Calculated properties

At the DFT-HSE06 level, LuAgMo$_{2}$O$_{8}$ (space group P$\bar{3}$m1, no. 164) (at 15 GPa) shows an effective mass of electrons of 1.48 m_e.

According to DFT-r2SCAN, Y$_{2}$BiNpO$_{8}$ (space group Cmmm, no. 65) has an effective mass of electrons of 1.10 m_e.

At the EV93 level, ordered PbSnTe$_{0.5}$SSe$_{0.5}$ (space group Cm, no. 8) (remark: doubtful) shows an effective mass of electrons of 0.17 m_e.

At the DFT-PBEsol level, InGaAl4As6 (space group P3m1, #156) shows an effective mass of electrons of 0.08 m_e.

According to HSE06+D3(BJ), α-O (space group C2/m) has an effective mass of electrons of 2.00 m_e.

According to DFT (LDA), RbIn$_{4}$I$_{5}$ (space group I4/m, no. 87) has an effective mass of electrons of 0.34 m_e.

At the DFT-r2SCAN level, Rb$_{2}$Zn$_{3}$PtF$_{12}$ (space group R$\bar{3}$m, no. 166) shows an effective mass of electrons of 9.90 m_e.

At the HSE06 with spin-orbit coupling where it matters, over all directions level, HfS$_{2}$ (space group P6$_{3}$/mmc, no. 194) shows an effective mass of electrons of 0.92 m_e.

At the mBEEF level, ScAgSe$_{2}$ (space group P$\bar{3}$m1, no. 164) (+2.25% biaxial strain in the (10-10) plane) (remark: doubtful) shows an effective mass of electrons of 0.99 m_e.

According to DFT-r2SCAN, Rb$_{4}$Pb$_{9}$ (space group P2$_{1}$/m, no. 11) has an effective mass of electrons of 0.91 m_e.

According to DFT-PBEsol, ordered Mg$_{0.25}$Hg$_{0.5}$Zn$_{0.25}$Te (space group I$\bar{4}$2m, no. 121) has an effective mass of electrons of 0.04 m_e.